DFT results

Ga2 Mg1 Pd1 Sc4 [R-3m]
functional: r²SCAN
unscreened plasma energy of free electrons: 2.60 eV
least unscreened plasma energy over polarisations: 2.50 eV
lowest plasmon: 13.24 eV
plasmonic quality −ε1/ε2 at 633 nm: 0.04
sunlight absorbed by an opaque piece: 46 %
daylight through a 10 nm film: 27 %

Al1 Cu1 Zr1 [P-62m]
functional: r²SCAN
unscreened plasma energy of free electrons: 1.95 eV
lowest plasmon: 15.94 eV
sunlight absorbed by an opaque piece: 42 %
daylight through a 10 nm film: 20 %
width of hyperbolic range: 0.00 eV
mean interband ε2 from 800 to 2500 nm: 42

Pd8 Sb1 Si2 [C2/m]
functional: r²SCAN
unscreened plasma energy of free electrons: 5.09 eV
least unscreened plasma energy over polarisations: 4.30 eV
plasmonic quality −ε1/ε2 at 633 nm: 0.18
sunlight absorbed by an opaque piece: 39 %
daylight through a 10 nm film: 27 %
width of hyperbolic range: 0.00 eV

Au2 In1 Rh1 [I-4m2]
functional: r²SCAN
unscreened plasma energy of free electrons: 5.93 eV
least unscreened plasma energy over polarisations: 4.97 eV
plasmonic quality −ε1/ε2 at 633 nm: 0.01
sunlight absorbed by an opaque piece: 41 %
daylight through a 10 nm film: 29 %
width of hyperbolic range: 0.00 eV